formula & space group & method & result \\
\hline
fluorite-type cobalt disilicide & - & OFR2 & unit cell volume (12 atoms) 149.8 Å³ \\
Yb2NiPdSb2 & P-4m2 & PBEsol & unit-cell volume 130.7 Å³; number of atoms in the cell 6 \\
SrPb2B3P3O15 & C2 & HSE06 & cell volume 570.0 Å³; number of formula units Z 2 \\
Sn2Pb3Si3 & Amm2 & SCAN+rVV10 & cell volume 486.9 Å³; number of formula units Z 2 \\